Computed values

trigonal YScCu2Ga2 (space group P-3m1) (at 9 gigapascals) was studied in vdW-DF3-opt1, where its density of states within about 0.2 eV of the Fermi level equals 0.497 states/eV per atom.